{"formula": "tetragonal C1 Hf2 O1", "sg": "P4/nmm, no. 129", "xc": "LAK", "remark": "doubtful: it relaxed to a cell whose proportions differ from the given one's by over 8%", "cell volume (8 atoms) [Å³]": 103.6, "volume per atom [Å³]": 12.96}
{"formula": "monoclinic O8 Sr2 Ti3", "sg": "C2/m, no. 12", "xc": "DFT (r2SCAN)", "unit cell volume [Å³]": 346.1, "number of atoms in the cell": 26}
{"formula": "hcp Ag", "sg": "P63/mmc", "xc": "hybrid DFT (HSE06)", "volume of the conventional unit cell (2 atoms) [Å³]": 35.61, "volume per atom [Å³]": 17.81}
{"formula": "hexagonal ordered Ge1.5Si1.5N4", "sg": "P-6, no. 174", "xc": "hybrid DFT (HSE06)", "conventional cell volume [Å³]": 157.6, "number of atoms in the cell": 14}
{"formula": "hexagonal InGaO3", "sg": "P63/mmc", "xc": "PET-OMat-S (machine-learned potential)", "volume of the unit cell [Å³]": 120.1, "number of formula units Z": 2}
{"formula": "PbSnO3", "sg": "R-3", "xc": "PET-OMAD-S (machine-learned potential)", "remark": "doubtful: it relaxed to a cell whose proportions differ from the given one's by over 8%", "unit cell volume (hexagonal axes, Z = 6) [Å³]": 491.8}
{"formula": "C12H16INO2S", "sg": "P21", "xc": "r²SCAN+rVV10", "unit cell volume [Å³]": 651.4, "number of atoms in the cell": 66, "volume per atom [Å³]": 9.870}
{"formula": "orthorhombic O8 V3 W1", "sg": "Immm, no. 71", "xc": "DFT-PBEsol", "unit-cell volume [Å³]": 243.4, "number of atoms in the cell": 24}
{"formula": "SnO", "sg": "Pmn21", "xc": "revPBE+D3(BJ)", "remark": "doubtful: it relaxed to a cell whose proportions differ from the given one's by over 8%", "unit cell volume [Å³]": 70.48, "number of formula units Z": 2}
{"formula": "hexagonal S2 Tl1 Yb1", "sg": "P6_3/mmc, no. 194", "xc": "MACE-MPA-0 (machine-learned potential)", "remark": "doubtful: it relaxed to a cell whose proportions differ from the given one's by over 8%", "unit cell volume (Z = 2) [Å³]": 194.6}
{"formula": "nickel", "xc": "DFT (LDA)", "conventional cell volume [Å³]": 40.32, "number of atoms in the cell": 4}
{"formula": "monoclinic Al2 In2 N3 Sb1", "sg": "Cm, no. 8", "xc": "DFT (LDA)", "unit-cell volume [Å³]": 265.4, "number of atoms in the cell": 16}
{"formula": "Fe3InCd2", "sg": "P4/mmm", "xc": "SevenNet-l3i5 (machine-learned potential)", "unit cell volume [Å³]": 95.75, "number of formula units Z": 1}
{"formula": "orthorhombic Au2 Nb1 W1", "sg": "Pmmm, no. 47", "xc": "DFT (r2SCAN)", "cell volume [Å³]": 67.08, "number of atoms in the cell": 4, "volume per atom [Å³]": 16.77}
{"formula": "tetragonal Ag2 Ga1 La1 Pt1", "sg": "I4mm, no. 107", "xc": "DFT-PBEsol", "cell volume V (Z = 2) [Å³]": 200.7}
{"formula": "rhombohedral ordered GaP0.2Sb0.8", "sg": "R3m, no. 160", "xc": "DFT-PBE", "unit cell volume (hexagonal axes) [Å³]": 843.5, "number of atoms in the cell": 30}